| compound | space group | functional | result |
|---|---|---|---|
| Ag2AlPd2 | I4/mmm, tetragonal | DFT (r2SCAN) | elastic modulus c11 208 GPa; elastic modulus c12 82.4 GPa; elastic modulus c13 118 GPa; elastic modulus c33 163 GPa; elastic modulus c44 63.1 GPa; elastic modulus c66 39.7 GPa |
| N7Ru2Sr5 | P-1, triclinic | DFT (r2SCAN) | elastic modulus c44 35.4 GPa; elastic modulus c55 31.5 GPa; elastic modulus c66 42.2 GPa; elastic modulus c14 -4.0 GPa; elastic modulus c15 -8.4 GPa; elastic modulus c16 -6.9 GPa |
| AgCuO8Se2 | P-1, triclinic | DFT (r2SCAN) | elastic modulus c44 35.8 GPa; elastic modulus c55 36.3 GPa; elastic modulus c66 26.3 GPa; elastic modulus c14 2.9 GPa; elastic modulus c15 25.1 GPa; elastic modulus c16 11.2 GPa |
| Au2Bi5Sr5 | C2/m, monoclinic | r2SCAN+rVV10 | elastic modulus c44 18.7 GPa; elastic modulus c55 19.3 GPa; elastic modulus c66 22.0 GPa; elastic modulus c15 13.8 GPa; elastic modulus c25 -6.3 GPa; elastic modulus c35 8.1 GPa |
| HgS2Zn | Pmn2_1, orthorhombic | DFT (r2SCAN) | elastic modulus c44 32.2 GPa; elastic modulus c55 34.0 GPa; elastic modulus c66 12.9 GPa |
| LaNi5As2 | Immm | DFT (r2SCAN) | elastic modulus c11 210 GPa; elastic modulus c12 83.8 GPa; elastic modulus c13 107 GPa; elastic modulus c22 237 GPa; elastic modulus c23 93.1 GPa; elastic modulus c33 263 GPa |
| IrO9P3 | P-1, triclinic | DFT (r2SCAN) | elastic modulus c24 -6.0 GPa; elastic modulus c25 -12.6 GPa; elastic modulus c26 1.6 GPa; elastic modulus c34 3.2 GPa; elastic modulus c35 -13.2 GPa; elastic modulus c36 -6.4 GPa |
| C8H18Cl2N2O2Zn | P-1, triclinic | r2SCAN+rVV10 | elastic modulus c45 0.8 GPa; elastic modulus c46 0.4 GPa; elastic modulus c56 -2.8 GPa |
| C2/c FeO3Si clinopyroxene | - | r2SCAN+U | elastic modulus c44 67.5 GPa; elastic modulus c55 22.9 GPa; elastic modulus c66 37.1 GPa; elastic modulus c15 28.2 GPa; elastic modulus c25 30.3 GPa; elastic modulus c35 51.4 GPa |
| B4Pt4Sr | I4/m, tetragonal | DFT (r2SCAN) | elastic modulus c16 10.1 GPa |
| Ag2Pd3Sn | Cmmm, orthorhombic | DFT (r2SCAN) | elastic modulus c44 74.2 GPa; elastic modulus c55 62.4 GPa; elastic modulus c66 46.5 GPa |
| trigonal CTi2 | R-3m, rhombohedral | DFT (r2SCAN) | elastic modulus c11 331 GPa; elastic modulus c12 88.0 GPa; elastic modulus c13 60.0 GPa; elastic modulus c33 232 GPa; elastic modulus c44 40.9 GPa; elastic modulus c14 -34.9 GPa |
| AgLa2Rh | P2_1/m, monoclinic | DFT (r2SCAN) | elastic modulus c46 1.7 GPa |
| AlAu4Ga3La2 | P-4m2, tetragonal | DFT (r2SCAN) | elastic modulus c11 160 GPa; elastic modulus c12 56.2 GPa; elastic modulus c13 88.8 GPa; elastic modulus c33 138 GPa; elastic modulus c44 45.7 GPa; elastic modulus c66 26.4 GPa |
| BiCaF6 | R-3, rhombohedral | DFT (r2SCAN) | elastic modulus c11 16.1 GPa; elastic modulus c12 -6.9 GPa; elastic modulus c13 11.4 GPa; elastic modulus c33 37.8 GPa; elastic modulus c44 24.3 GPa; elastic modulus c14 -11.2 GPa |
| Cu2O5S | Pnnm, orthorhombic | DFT (r2SCAN) | elastic modulus c11 124 GPa; elastic modulus c12 41.7 GPa; elastic modulus c13 52.6 GPa; elastic modulus c22 63.7 GPa; elastic modulus c23 34.6 GPa; elastic modulus c33 138 GPa |
| BaCa2MoO6 | R-3 | DFT (r2SCAN) | elastic modulus c15 -7.0 GPa |
| La5S8Y3 | R-3m, rhombohedral | DFT (r2SCAN) | elastic modulus c11 143 GPa; elastic modulus c12 45.6 GPa; elastic modulus c13 75.6 GPa; elastic modulus c33 119 GPa; elastic modulus c44 70.3 GPa; elastic modulus c14 -31.2 GPa |
| Zr2NiCu3Si4 | P-4m2 | DFT (r2SCAN) | elastic modulus c11 259 GPa; elastic modulus c12 96.1 GPa; elastic modulus c13 124 GPa; elastic modulus c33 266 GPa; elastic modulus c44 98.2 GPa; elastic modulus c66 96.5 GPa |
| AsKSe2 | Cc, monoclinic | r2SCAN+rVV10 and r2SCAN | elastic modulus c44 5.8 GPa; elastic modulus c55 8.8 GPa; elastic modulus c66 10.9 GPa; elastic modulus c15 2.3 GPa; elastic modulus c25 1.7 GPa; elastic modulus c35 3.8 GPa |
| Cu9H2O20P4 | P-1, triclinic | DFT (r2SCAN) | elastic modulus c11 247 GPa; elastic modulus c12 80.6 GPa; elastic modulus c13 80.5 GPa; elastic modulus c22 162 GPa; elastic modulus c23 70.3 GPa; elastic modulus c33 142 GPa |
| RhTiTe4 | C2/m | r2SCAN+rVV10 | elastic modulus c44 12.6 GPa; elastic modulus c55 10.6 GPa; elastic modulus c66 12.8 GPa; elastic modulus c15 0.8 GPa; elastic modulus c25 -0.7 GPa; elastic modulus c35 -5.6 GPa |
| AgRu2Sc8 | Imm2, orthorhombic | DFT (r2SCAN) | elastic modulus c11 107 GPa; elastic modulus c12 64.2 GPa; elastic modulus c13 61.8 GPa; elastic modulus c22 125 GPa; elastic modulus c23 66.7 GPa; elastic modulus c33 137 GPa |
| F3O5V3 | Cc, monoclinic | r2SCAN+U | elastic modulus c11 138 GPa; elastic modulus c12 21.5 GPa; elastic modulus c13 34.0 GPa; elastic modulus c22 85.0 GPa; elastic modulus c23 28.1 GPa; elastic modulus c33 144 GPa |